Simulation summary

Formula  Symmetry  Method  Result
In2Ga2BAs5  I-4m2  r2SCAN  unit cell volume (20 atoms) 458.4 Å³
hexagonal TaSiC2  P6_3mc  PBE  unit cell volume (8 atoms) 99.76 Å³; volume per atom 12.47 Å³
tetragonal ZrVC2  P4/mmm  RPBE  volume of the conventional unit cell (4 atoms) 45.23 Å³
tetragonal BaPbSe2  P4/mmm  PBE  cell volume V 134.4 Å³; number of formula units Z 1; volume per atom 33.59 Å³
cubic GeO2  Pa-3  PBEsol  volume of the conventional unit cell (12 atoms) 104.5 Å³
Cs2AgIrCl6  P-3m1  MS-PBEl  cell volume (10 atoms) 335.2 Å³
Ca4BiTe2I  I4/mmm  PBEsol  unit cell volume (Z = 2) 514.0 Å³
cubic PoSe3  Im-3m  HSE06  cell volume 202.7 Å³; number of atoms in the cell 8
monoclinic Au4Cu2LiZn2  C2/m  PBEsol  volume of the conventional unit cell 261.2 Å³; number of formula units Z 2
hexagonal Zr4InSiC2  P-6m2  r2SCAN  conventional cell volume 138.5 Å³; number of atoms in the cell 8
triclinic Ni3Ga2Al  P1  r2SCAN  unit cell volume (24 atoms) 291.1 Å³; volume per atom 12.13 Å³
alpha-SnO  -  r2SCAN+rVV10  unit cell volume (4 atoms) 68.59 Å³
trigonal GaB5P3As3  P3m1  PET-OMAD-S (machine-learned potential)  volume of the conventional unit cell (Z = 1) 164.6 Å³; volume per atom 13.72 Å³
orthorhombic Ag2NiGaF8  Cmmm  PBEsol  unit cell volume 322.0 Å³; number of formula units Z 2
rhombohedral Sr2CaHf3(BO3)6  R3  PBE0  volume of the unit cell (hexagonal axes, Z = 3) 1076 Å³; volume per atom 11.95 Å³
1T-TiSe2  -  BEEF-vdW  unit cell volume (3 atoms) 72.27 Å³; volume per atom 24.09 Å³
monoclinic Co2CrTe4  C2/m  r2SCAN  volume of the conventional unit cell (Z = 2) 304.1 Å³; volume per atom 21.72 Å³
orthorhombic TaNbW2S8  Cmmm  LDA  volume of the unit cell 449.3 Å³; number of formula units Z 2; volume per atom 18.72 Å³
orthorhombic AlB2N2P  Imm2  PBEsol  volume of the conventional unit cell (12 atoms) 156.9 Å³
falottaite (MnC2O4·3H2O)  -  r2SCAN+U+rVV10  unit cell volume (64 atoms) 640.0 Å³
tetragonal In2NP  P-4m2  PBEsol  unit cell volume (4 atoms) 80.08 Å³; volume per atom 20.02 Å³
monoclinic YCdIn2  C2/m  HSEsol+SOC  cell volume V (Z = 2) 185.0 Å³
tetragonal HgCu5  P4/mmm  LDA  cell volume V 72.81 Å³; number of formula units Z 1
monoclinic C2H8CdI2N4O2  P2_1/c  r2SCAN+D3(BJ)  volume of the unit cell 1029 Å³; number of formula units Z 4; volume per atom 13.54 Å³